Simulation summary

Within r2SCAN, BiMg<sub>2</sub>O<sub>6</sub>P [#62] is found to have a per cent change in a-axis length for a unit-cell volume change of 1 per cent of 0.54, a percentage b-axis strain at 1% volumetric strain of 0.20 and a linear strain along c (%) per 1% increase in volume of 0.26. H<sub>3</sub>MgNa [#62] was studied in r2SCAN, where its per cent change in a-axis length for a unit-cell volume change of 1 per cent equals 0.33, its percentage b-axis strain at 1% volumetric strain equals 0.34 and its linear strain along c (%) per 1% increase in volume equals 0.33. Within r2SCAN, perovskite HfS<sub>3</sub>Sr [#62] is found to have a per cent change in a-axis length for a unit-cell volume change of 1 per cent of 0.25, a percentage b-axis strain at 1% volumetric strain of 0.30 and a linear strain along c (%) per 1% increase in volume of 0.44. Within r2SCAN, α-O<sub>8</sub>P<sub>2</sub>Zn<sub>3</sub> is found to have a per cent change in a-axis length for a unit-cell volume change of 1 per cent of 0.17, a percentage b-axis strain at 1% volumetric strain of -0.08 and a linear strain along c (%) per 1% increase in volume of 0.84. Within r2SCAN+rVV10, Ba5Bi2O2 [P4/mmm] is found to have a per cent change in a-axis length for a unit-cell volume change of 1 per cent of 0.31 and a linear strain along c (%) per 1% increase in volume of 0.37. Fe<sub>6</sub>Ge<sub>6</sub>Mn [#191] was studied in r2SCAN, where its per cent change in a-axis length for a unit-cell volume change of 1 per cent equals 0.33 and its linear strain along c (%) per 1% increase in volume equals 0.35. Within r2SCAN, Ga<sub>4</sub>Ti<sub>5</sub> [#193] is found to have a per cent change in a-axis length for a unit-cell volume change of 1 per cent of 0.31 and a linear strain along c (%) per 1% increase in volume of 0.39. Within r2SCAN+U, F<sub>3</sub>Mo [#167] is found to have a per cent change in a-axis length for a unit-cell volume change of 1 per cent of 0.57 and a linear strain along c (%) per 1% increase in volume of -0.14. Within r2SCAN, Al<sub>2</sub>Ga<sub>2</sub>GeO<sub>8</sub> [#12] is found to have a per cent change in a-axis length for a unit-cell volume change of 1 per cent of 0.56, a percentage b-axis strain at 1% volumetric strain of 0.21 and a linear strain along c (%) per 1% increase in volume of 0.18. CoGa<sub>2</sub>Hf<sub>6</sub> [#189] was studied in r2SCAN, where its per cent change in a-axis length for a unit-cell volume change of 1 per cent equals 0.31 and its linear strain along c (%) per 1% increase in volume equals 0.37. Within r2SCAN, Hf<sub>3</sub>O<sub>8</sub>Sr<sub>2</sub> [#12] is found to have a per cent change in a-axis length for a unit-cell volume change of 1 per cent of 0.50, a percentage b-axis strain at 1% volumetric strain of 0.24 and a linear strain along c (%) per 1% increase in volume of 0.23. scheelite-type O<sub>4</sub>ScV [#88] was studied in r2SCAN, where its per cent change in a-axis length for a unit-cell volume change of 1 per cent equals 0.25 and its linear strain along c (%) per 1% increase in volume equals 0.49. Li<sub>2</sub>NbO<sub>6</sub>Ta [#99] was studied in r2SCAN, where its per cent change in a-axis length for a unit-cell volume change of 1 per cent equals 0.22 and its linear strain along c (%) per 1% increase in volume equals 0.55. Within r2SCAN+U, Mg<sub>2</sub>MnO<sub>8</sub>P<sub>2</sub> [#14] is found to have a per cent change in a-axis length for a unit-cell volume change of 1 per cent of 0.14, a percentage b-axis strain at 1% volumetric strain of 0.33 and a linear strain along c (%) per 1% increase in volume of 0.28. Within r2SCAN, Sr5CaO6 [C2/m] is found to have a per cent change in a-axis length for a unit-cell volume change of 1 per cent of 0.33, a percentage b-axis strain at 1% volumetric strain of 0.34 and a linear strain along c (%) per 1% increase in volume of 0.33. Within r2SCAN, CdLaTl [#194] is found to have a per cent change in a-axis length for a unit-cell volume change of 1 per cent of 0.18 and a linear strain along c (%) per 1% increase in volume of 0.63.